{"compound": "sodium chromate (Na2CrO4)", "space_group": "Cmcm, #63", "method": "LDA+U", "cell volume [Å³]": 359.1, "number of atoms in the cell": 28, "volume per atom [Å³]": 12.83}
{"compound": "MoVN2", "space_group": "P312, #149", "method": "r2SCAN-L", "unit cell volume [Å³]": 112.8, "number of formula units Z": 3, "volume per atom [Å³]": 9.398}
{"compound": "Pd4MgLu3", "space_group": "Im-3m, #229", "method": "DFT-r2SCAN", "volume of the conventional unit cell [Å³]": 304.3, "number of formula units Z": 2}
{"compound": "Ti2LiC", "space_group": "Cm, #8", "method": "DFT-PBEsol", "cell volume [Å³]": 119.2, "number of formula units Z": 2}
{"compound": "SnZrGe2O7", "space_group": "C2", "method": "DFT-PBEsol", "unit-cell volume [Å³]": 300.9, "number of formula units Z": 2}
{"compound": "CrNiCsF6", "space_group": "F-43m, #216", "method": "DFT-PBE", "conventional cell volume (36 atoms) [Å³]": 540.4, "volume per atom [Å³]": 15.01}
{"compound": "double perovskite TaScCa2O6", "method": "DFT-r2SCAN", "volume of the unit cell (20 atoms) [Å³]": 243.8}
{"compound": "rhombohedral gallium fluoride", "method": "r2SCAN+U", "unit cell volume (hexagonal axes) [Å³]": 276.5, "number of formula units Z": 6}
{"compound": "Cd2As3P", "space_group": "C2, #5", "method": "DFT (LDA)", "unit cell volume [Å³]": 279.8, "number of formula units Z": 2}
{"compound": "In2GaPSb2", "space_group": "Cm", "method": "PET-OMat-S (machine-learned potential)", "cell volume V (12 atoms) [Å³]": 367.8}
{"compound": "Zn2Ag6Au", "space_group": "C2/m, #12", "method": "DFT-r2SCAN", "cell volume [Å³]": 298.5, "number of atoms in the cell": 18}
{"compound": "AlFe2Ge", "space_group": "P4/mmm, #123", "method": "PET-OMat-S (machine-learned potential)", "cell volume V [Å³]": 46.95, "number of atoms in the cell": 4}
{"compound": "SnMn4Mg", "space_group": "F-43m, #216", "method": "DFT-r2SCAN", "volume of the unit cell [Å³]": 314.8, "number of atoms in the cell": 24}
{"compound": "VMo2NbSe8", "space_group": "P2/m", "method": "DFT-r2SCAN", "cell volume V [Å³]": 241.9, "number of atoms in the cell": 12}
{"compound": "ZnMg5S5Se", "space_group": "P2, #3", "method": "PET-OMAD-S (machine-learned potential)", "cell volume [Å³]": 270.3, "number of formula units Z": 1}
{"compound": "lithium iron arsenide (LiFeAs)", "space_group": "P4/nmm, #129", "method": "DFT-r2SCAN", "cell volume V [Å³]": 94.44, "number of atoms in the cell": 6, "volume per atom [Å³]": 15.74}
{"compound": "BiSnAuAg4Sb", "space_group": "I212121, #24", "method": "DFT-r2SCAN", "conventional cell volume [Å³]": 679.7, "number of atoms in the cell": 32}
{"compound": "Pt4Cd3Al", "space_group": "I4/mmm", "method": "DFT-r2SCAN", "unit cell volume (Z = 2) [Å³]": 261.8, "volume per atom [Å³]": 16.36}
{"compound": "Na3KBr4", "space_group": "Pm-3m, #221", "method": "DFT-PBEsol", "unit cell volume [Å³]": 229.7, "number of formula units Z": 1}
{"compound": "B20 cobalt monosilicide", "space_group": "P213, #198", "method": "AM05", "conventional cell volume (Z = 4) [Å³]": 83.89}
{"compound": "BaB2O3F2", "space_group": "P31m", "method": "SCAN+rVV10", "volume of the conventional unit cell (8 atoms) [Å³]": 85.37, "volume per atom [Å³]": 10.67}
{"compound": "α-cristobalite silica", "method": "DFT-r2SCAN", "unit-cell volume [Å³]": 172.9, "number of atoms in the cell": 12, "volume per atom [Å³]": 14.41}
{"compound": "In8HgZnSb8Se2", "space_group": "Cm, #8", "method": "PET-OMat-S+D3(BJ) (machine-learned potential)", "volume of the unit cell [Å³]": 1337, "number of formula units Z": 2}
{"compound": "B-vanadium pentoxide", "method": "BEEF-vdW", "volume of the unit cell [Å³]": 302.4, "number of atoms in the cell": 28}
{"compound": "Sc4TlKTe8", "space_group": "R3m, #160", "method": "DFT-PBEsol", "cell volume V (hexagonal axes) [Å³]": 1409, "number of formula units Z": 3}
{"compound": "Bi15AlZr8O40", "space_group": "P1", "method": "r2SCANh", "unit-cell volume (64 atoms) [Å³]": 848.6}
{"compound": "thulium monotelluride (TmTe)", "space_group": "I41md, #109", "method": "DFT-r2SCAN", "conventional cell volume [Å³]": 224.3, "number of atoms in the cell": 8}
{"compound": "Cu4Co2Al", "space_group": "P1, #1", "method": "MACE-MPA-0 (machine-learned potential)", "conventional cell volume (Z = 1) [Å³]": 82.44}
{"compound": "Os8Y3B6", "space_group": "Fmmm, #69", "method": "r2SCAN+rVV10", "volume of the unit cell [Å³]": 915.3, "number of formula units Z": 4}
{"compound": "PaCs3Cl7", "space_group": "Cm, #8", "method": "r2SCAN+rVV10", "unit cell volume [Å³]": 818.2, "number of atoms in the cell": 22}
{"compound": "lanthanum fluorosulfide (LaSF)", "space_group": "R-3m, #166", "method": "AM05", "volume of the unit cell (hexagonal axes, Z = 6) [Å³]": 413.8}
{"compound": "Bi3GaK6", "space_group": "P21/m, #11", "method": "r2SCAN+rVV10", "unit-cell volume (20 atoms) [Å³]": 758.4}